DFT results

PtZnPb2O6 (R3) by DFT-PBEsol -> volume of the conventional unit cell (hexagonal axes, 30 atoms) 380.0 Å³, volume per atom 12.67 Å³
Nd-Ni-Sn compound NdNiSn (Pnma, no. 62) by DFT (r2SCAN) -> volume of the conventional unit cell 260.2 Å³, number of atoms in the cell 12
Ni2Au (P-1) by DFT (r2SCAN) -> volume of the conventional unit cell (18 atoms) 236.7 Å³
Co3NiAlGe3 (cobalt nickel aluminum germanide) (R3, no. 146) by DFT (r2SCAN) -> volume of the conventional unit cell (hexagonal axes) 287.0 Å³, number of formula units Z 3
L12 Mn3Ir by BLYP -> volume of the conventional unit cell 52.56 Å³, number of formula units Z 1
AlGaTe5 (aluminum gallium telluride) (I-4, no. 82) by r²SCAN+D4 -> volume of the conventional unit cell 446.7 Å³, number of atoms in the cell 14
Fe7Ni3 (C2/m) by DFT-PBEsol -> volume of the conventional unit cell 216.3 Å³, number of atoms in the cell 20
Cu6MnO4 (copper manganese oxide) (P4_2/nmc, no. 137) by PBE+U -> volume of the conventional unit cell (Z = 2) 278.1 Å³, volume per atom 12.64 Å³
CO2 (R-3c, no. 167) by MACE-MPA-0+D3(BJ) (machine-learned potential) -> volume of the conventional unit cell (hexagonal axes, Z = 24) 1170 Å³
ZrO2 (zirconium oxide) (C2/m, no. 12) by DFT (r2SCAN) -> volume of the conventional unit cell 357.1 Å³, number of formula units Z 8
cubic perovskite PbMoO3 (Pm-3m, no. 221) by r²SCAN+rVV10 -> volume of the conventional unit cell 63.43 Å³, number of formula units Z 1
NaCl-type LiH by DFT (LDA) -> volume of the conventional unit cell 61.28 Å³, number of atoms in the cell 8
RbNaS (rubidium sodium sulfide) (P4/nmm, no. 129) by r²SCAN+rVV10 -> volume of the conventional unit cell 163.3 Å³, number of formula units Z 2
3R-Lu2CCl2 by HSE06+D3 -> volume of the conventional unit cell (hexagonal axes, Z = 3) 310.8 Å³
Rb2Ra2S3 (rubidium radium sulfide) (C2/m, no. 12) by DFT (r2SCAN) -> volume of the conventional unit cell 610.2 Å³, number of atoms in the cell 14, volume per atom 43.59 Å³
Ag2SiTe3 (Cmc2_1, no. 36) by hybrid DFT (HSE06) -> volume of the conventional unit cell (Z = 4) 735.6 Å³, volume per atom 30.65 Å³
SnSi2CGe2 (P3m1, no. 156) by MACE-MPA-0 (machine-learned potential) -> volume of the conventional unit cell (6 atoms) 119.7 Å³
Ti4O7 (titanium oxide) (P-1, no. 2) by rev-vdW-DF2 -> volume of the conventional unit cell 232.1 Å³, number of formula units Z 2, volume per atom 10.55 Å³
Ga3AlO6 (gallium aluminum oxide) (R3, no. 146) by DFT-PBE -> volume of the conventional unit cell (hexagonal axes, 30 atoms) 292.5 Å³
Sc4Sb3Se (Pm-3m, no. 221) by BEEF-vdW -> volume of the conventional unit cell (Z = 1) 197.3 Å³
K2HfH6 (potassium hafnium hydride) (P-62m, no. 189) by DFT (LDA) -> volume of the conventional unit cell (9 atoms) 105.3 Å³
chalcopyrite MgGeP2 by DFT (LDA) -> volume of the conventional unit cell (Z = 4) 342.2 Å³, volume per atom 21.39 Å³
Hf-Ti-In compound Hf3Ti2In4 (C2/m, no. 12) by DFT (r2SCAN) -> volume of the conventional unit cell (Z = 2) 371.9 Å³
Co-Ni-Al compound CoNiAl5 (R3m, no. 160) by DFT-PBEsol -> volume of the conventional unit cell (hexagonal axes) 290.2 Å³, number of atoms in the cell 21, volume per atom 13.82 Å³